Task: estimate the r2SCAN result for Mg₂PtNpO₈ (Cmmm).
Answer: total magnetic moment 0.00 μB per formula unit

Task: estimate the HSE06 result for Pr₃BiO₆ (Ia3̄) (remark: 4f moments left out).
Answer: magnetic moment 0.00 μB per formula unit

Task: estimate the r2SCAN result for NaRh6AlSi3 (P-6m2).
Answer: magnetic moment 0.00 μB per formula unit

Task: estimate the r2SCAN+U result for Na₂MoO₃(SeO₃) (P6₃).
Answer: net magnetic moment per formula unit 0.00 μB

Q: What does r2SCAN give for Nb₃Mn₈Rh (P3m1)?
A: The net magnetic moment is 0.00 μB/formula unit.

Q: What does r2SCAN give for SbMnO3 (I4mm)?
A: The total magnetic moment is 0.00 μB per formula unit.

Q: What does r2SCAN give for ilmenite-type LiTaO₃?
A: The total magnetic moment per formula unit is 0.00 μB.

Task: estimate the PBEsol result for MgMnCoPt (P4̄3m) (remark: another spin order may be lower).
Answer: net moment per formula unit 4.17 μB

Task: estimate the r2SCAN result for Ca₉Mg₄Ni (P6₃/mmc).
Answer: net magnetic moment 0.00 μB per formula unit

Q: What does r2SCAN+U give for Tl₂NiCoCl₆ (Pmma)?
A: The total magnetic moment per formula unit is 0.00 μB.

Q: What does HSE06 give for wurtz-stannite Li₂CdGeS₄?
A: The net moment is 0.00 μB per formula unit.

Q: What does r2SCAN give for LuPd (Pnma)?
A: The total spin moment is 0.00 μB per formula unit.

Q: What does r2SCAN give for LaPdGe (I4₁md)?
A: The net magnetic moment per formula unit is 0.00 μB.

Q: What does PBEsol give for BaNi₃Si₂ (P6₃/mmc)?
A: The total magnetic moment is 0.00 μB per formula unit.

Task: estimate the r2SCAN+rVV10 result for Cs₄Li₃AlAs₂Te₂ (Pccm).
Answer: magnetic moment 0.00 μB/formula unit

Q: What does r2SCAN give for Co4Ir5 (Immm)?
A: The magnetic moment per formula unit is 0.00 μB.

Q: What does PBEsol give for Mn₂FeCoNi₁₂ (I4/mmm) (remark: another spin order may be lower)?
A: The magnetic moment per formula unit is 18.95 μB.

Q: What does PBEsol+SOC give for Ce2O2S (P-3m1)?
A: The total spin moment is 1.90 μB/formula unit.

Task: estimate the r2SCAN result for Sm2Nb2O7 (R3m) (remark: 4f moments left out; the magnetic order is undecided).
Answer: net magnetic moment 0.00 μB per formula unit

Q: What does r2SCAN give for Zr2Ta2PbSnC3 (P3m1)?
A: The magnetic moment per formula unit is 0.00 μB.

Task: estimate the r2SCAN+rVV10 result for MgZn₃Se₄ (I4̄2m).
Answer: total magnetic moment 0.00 μB per formula unit

Q: What does r2SCAN+rVV10 give for Mg6AsPN2 (R32)?
A: The net moment is 0.00 μB/formula unit.

Q: What does PBE give for CoGa₃ (P4₂/mnm)?
A: The net magnetic moment is 0.00 μB/formula unit.

Task: estimate the r2SCAN+U+rVV10 result for RbNiInCl₆ (P312).
Answer: magnetic moment per formula unit 2.00 μB